* α-quartz SiO2 (P3221), B on Si's site next to Mg on Si's site: HSE06 (remark: the host may rearrange around Mg_Si(0)) Eb for (B_Si–Mg_Si)× formed from B_Si× + Mg_Si× (positive = bound) 2.96 eV, Eb for (B_Si–Mg_Si)′ formed from B_Si′ + Mg_Si× (positive = bound) 1.59 eV